{"compound": "Pb2ZnNpO6", "space_group": "P21/c, monoclinic", "method": "r2SCAN+U", "cell volume [Å³]": 279.4, "number of atoms in the cell": 20}
{"compound": "Sr3HfZrO7", "space_group": "I4mm", "method": "SevenNet-l3i5 (machine-learned potential)", "unit cell volume [Å³]": 365.3, "number of formula units Z": 2}
{"compound": "Pt4ZnAu3", "space_group": "Fmm2, orthorhombic", "method": "PET-OMAD-S (machine-learned potential)", "unit cell volume (32 atoms) [Å³]": 496.9}
{"compound": "Ca2Au2SeTeF2", "space_group": "P4mm, tetragonal", "method": "vdW-DF3-opt2", "unit cell volume (8 atoms) [Å³]": 153.2}
{"compound": "LiLa2RuO6", "space_group": "C2/m, monoclinic", "method": "SevenNet-l3i5 (machine-learned potential)", "remark": "not the ground state", "volume of the conventional unit cell [Å³]": 251.6, "number of formula units Z": 2}
{"compound": "Cu3InSnSe2", "space_group": "R-3m", "method": "SG4", "unit cell volume (hexagonal axes, Z = 3) [Å³]": 382.3, "volume per atom [Å³]": 18.20}
{"compound": "NiRu2Al3", "space_group": "Cmmm, orthorhombic", "method": "DFT (r2SCAN)", "volume of the conventional unit cell [Å³]": 153.1, "number of formula units Z": 2}
{"compound": "chromium niobate", "space_group": "Cmmm, orthorhombic", "method": "MACE-MPA-0 (machine-learned potential)", "unit-cell volume [Å³]": 136.1, "number of formula units Z": 2, "volume per atom [Å³]": 11.34}